crystal, space group, functional, remark, result
LaCuTe2, P2/m, r2SCAN+rVV10, -, formation energy of the most stable exchange antisite pair 1.43 eV
SrAs2O6, P-31m, r²SCAN, -, static k value 9.6
ThTe3, P21/m, Boltzmann equation in r2SCAN+rVV10, relaxed again to a volume 8% larger than its try's, "off-diagonal fraction κ_OD/κ_L at room temperature (BTE, r2SCAN) 2.43 %; lattice thermal conductivity anisotropy ratio κ_max/κ_min at room temperature (BTE, r2SCAN) 5.41; minimum over directions of the lattice thermal conductivity (LTC) at room temperature using r²SCAN with a dispersion correction 0.523 W/(m·K); mean relative phonon linewidth at room temperature (dispersion-corrected r2SCAN) 1.7 %; average lattice thermal conductivity at room temperature from the Boltzmann transport equation with r2SCAN 1.85 W/(m·K)"
Ca3PdGe3, Cmcm, r²SCAN, -, d_NN(Ge–Ge) 2.61 angstrom; distance between the nearest palladium and germanium atoms 2.61 angstrom; distance between the nearest calcium and germanium atoms 3.05 angstrom